Simulation summary

- SrMgMnP2O8 (P-1): r²SCAN+U mass density 3.77 g/cm³, energy relative to competing phases 15 meV per atom
- RhPrGe3 (I4mm): r2SCAN mass density 7.82 g/cm³, energy relative to competing phases -19 meV per atom, DOS at EF 0.29 per eV per atom
- amorphous Si70P21Ca9 oxide: r²SCAN+rVV10 (remark: a learned potential made the glass) ρ 2.391 g/cm³, Young's modulus 59.404 GPa, mean cation coordination number 4.182, average bond distance 1.699 angstrom, formation energy per atom (E_form) -2.861 eV/atom
- Al2Ca5 (R-3m): r2SCAN mass density 1.88 g/cm³, energy relative to competing phases 26 meV per atom, atomisation energy per atom 2.68 eV/atom, DOS at EF 0.27 per eV per atom
- a-SnMgGaOx (Sn:Mg:Ga = 76:18:6): r²SCAN+rVV10 (remark: a learned potential made the glass) ρ 6.07 g/cm³
- Cr3TiEuAs5 (R-3m): r2SCAN mass density 6.49 g/cm³, energy relative to competing phases 9 meV per atom, atomisation energy per atom 3.90 eV/atom, DOS at EF 0.41 per eV per atom
- amorphous Al57Zn19Na14Si10 oxide: r²SCAN+rVV10 (remark: a learned potential made the glass) ρ 3.31 g/cm³
- C7H3F2As (P21/m): r²SCAN+D3(BJ) mass density 1.923 g/cm³, mean nearest-neighbor separation 1.256 angstrom, cell parameter a 3.867 angstrom, lattice parameter b 7.632 angstrom, c 11.71 angstrom, average As-site bond length (first coordination sphere) 1.658 angstrom
- Cr2InBS6 (C2/m): r²SCAN+rVV10 mass density 3.73 g/cm³, energy relative to competing phases 65 meV per atom, atomisation energy per atom 4.27 eV/atom
- RuFe2Ge7 (I4/mmm): r2SCAN mass density 7.87 g/cm³, energy relative to competing phases 178 meV per atom, atomisation energy per atom 4.20 eV/atom, DOS at EF 0.40 per eV per atom
- Sn2NiO5 (Pmn21): r²SCAN+U+rVV10 mass density 6.83 g/cm³, energy relative to competing phases 63 meV per atom
- Ni4MnMgGe2 (Fd-3m): r2SCAN mass density 7.80 g/cm³, energy relative to competing phases 76 meV per atom, atomisation energy per atom 4.17 eV/atom, DOS at EF 0.49 per eV per atom
- scandium monobromide (R-3m): r2SCAN mass density 3.87 g/cm³, energy relative to competing phases 36 meV per atom, atomisation energy per atom 4.00 eV/atom, DOS at EF 0.57 per eV per atom
- ordered Mg0.75Cd0.25Te (P63/mmc): r²SCAN+rVV10 mass density 5.44 g/cm³, energy relative to competing phases 64 meV per atom, atomisation energy per atom 2.94 eV/atom
- Ni2Li2NaO4 (C2/m): r²SCAN+U mass density 3.88 g/cm³, energy relative to competing phases 83 meV per atom
- Cu2MgSnTe4 (I-4): r2SCAN mass density 5.41 g/cm³, energy relative to competing phases 26 meV per atom, atomisation energy per atom 3.11 eV/atom
- Cu4Pr2CaP4 (P-3m1): r2SCAN mass density 5.67 g/cm³, energy relative to competing phases 13 meV per atom, DOS at EF 0.08 per eV per atom
- Zn2OTe (P-4m2): r²SCAN+rVV10 mass density 6.16 g/cm³, energy relative to competing phases 321 meV per atom, atomisation energy per atom 2.96 eV/atom, DOS at EF 0.07 per eV per atom
- CoSbTe (P2/m): r2SCAN mass density 8.14 g/cm³, energy relative to competing phases 42 meV per atom, atomisation energy per atom 3.32 eV/atom, DOS at EF 0.22 per eV per atom; vs experiment: CoSbTe (marcasite type, Pnnm): density = 8.11 g/cm³ (298 K, X-ray density)
- amorphous Zr–Al–Ni alloy (55 at.% Zr, 27 at.% Al and 18 at.% Ni): r2SCAN (remark: a learned potential made the glass) ρ 5.99 g/cm³
- V0.5Fe1.5O3 (R-3c), random solid solution: r²SCAN+U mass density 5.15 g/cm³, excess volume over the linear Vegard interpolation between end members 0.0 %
- amorphous Ni–W–Ti alloy (68 at.% Ni, 21 at.% W and 11 at.% Ti): r2SCAN (remark: a learned potential made the glass) ρ 11.349 g/cm³, formation energy per atom (E_form) -0.014 eV/atom
- amorphous Fe–Co–Si–P alloy (48 at.% Fe, 22 at.% Co, 19 at.% Si and 11 at.% P): r2SCAN (remark: a learned potential made the glass) ρ 7.01 g/cm³
- rhombohedral boron monosulfide: r²SCAN+rVV10 mass density 2.59 g/cm³, energy relative to competing phases -43 meV per atom, atomisation energy per atom 5.18 eV/atom